Calculated properties

HSE06 run on CoIn2SnO6 (R3) finished: computed least direct gap = 2.15 eV, computed band gap with spin-orbit coupling = 2.15 eV